VSi5C6 (P-4m2)
functional: GFN1-xTB (tight binding)
volume of the conventional unit cell: 134.2 Å³
number of atoms in the cell: 12

Hf4TiS2Se8 (P3m1)
functional: PBE+D3(BJ)
unit cell volume: 345.2 Å³
number of formula units Z: 1
volume per atom: 23.02 Å³

Zn4Sn4PNAs6 (P1)
functional: PBEsol
unit cell volume (Z = 1): 366.6 Å³

IrNi7 (Fm-3m)
functional: r2SCAN
remark: doubtful
unit cell volume: 357.2 Å³
number of atoms in the cell: 32
volume per atom: 11.16 Å³